[r2SCAN] hexagonal TiNb3S6 [P6322, No. 182]: unit cell volume = 364.2 Å³, number of atoms in the cell = 20
[r²SCAN+rVV10] monoclinic KGe5As5P2 [C2/m, No. 12]: unit cell volume = 1250 Å³, number of atoms in the cell = 52
[LDA] orthorhombic PtNiSi2 [Pmc21, No. 26]: unit cell volume (Z = 2) = 104.4 Å³
[HSE06] monoclinic Ba4Zn2N2AsP [Pm, No. 6]: unit cell volume = 256.3 Å³, number of atoms in the cell = 10